DFT results

Task: estimate the LDA result for ordered InP₀.₅As₀.₅ (Pmm2).
Answer: volume of the conventional unit cell 316.5 Å³ and number of atoms in the cell 12

Q: What does rev-vdW-DF2 give for WS2 (R-3m)?
A: The volume of the conventional unit cell (hexagonal axes) is 159.6 Å³ and the number of formula units Z is 3.

Task: estimate the r2SCAN+rVV10 result for barium iron silicide (BaFeSi) (Cmcm).
Answer: volume of the conventional unit cell 337.7 Å³, number of atoms in the cell 12 and volume per atom 28.14 Å³

Q: What does LDA give for Heusler Pd₂MnSn?
A: The volume of the conventional unit cell is 244.3 Å³ and the number of atoms in the cell is 16.

Task: estimate the r²SCAN result for the Ba-Cu compound Ba₂Cu₃ (R-3m).
Answer: volume of the conventional unit cell (hexagonal axes) 430.6 Å³, number of atoms in the cell 15 and volume per atom 28.70 Å³

Task: estimate the r²SCAN result for strontium hafnium oxide (SrHfO₃) (Pnma).
Answer: volume of the conventional unit cell (Z = 4) 273.0 Å³

Task: estimate the GGA-PBEsol result for LiSbO2 (P21/m).
Answer: volume of the conventional unit cell (8 atoms) 114.9 Å³ and volume per atom 14.36 Å³

Q: What does SevenNet-l3i5+D3(BJ) (machine-learned potential) give for C₂₀H₁₂F₂N₄O₄ (Cc)?
A: The volume of the conventional unit cell is 1628 Å³ and the number of atoms in the cell is 168.